Simulation summary

Crystal  Space group  Theory  Result
Nb3AsP2  C2  r²SCAN+rVV10  conventional cell volume 393.3 Å³; number of formula units Z 4
InBi3Ta4O16  P1  DFT-r2SCAN  unit cell volume 315.7 Å³; number of formula units Z 1
Sc6MnGa5  Immm  DFT-PBEsol  cell volume V (24 atoms) 420.1 Å³
Ba8Zn15SnO24  Fmm2  r²SCANh  unit-cell volume (Z = 4) 2596 Å³